DFT results

| Compound | Functional | Work of separation [J/m²] | Shortest distance across the interface [Å] | V_CPD [eV] |
|---|---|---|---|---|
| Mo(100) [Im-3m] on a WC(10-10) [P-6m2] substrate | r²SCAN+rVV10 | 5.35 | 2.03 | -1.61 |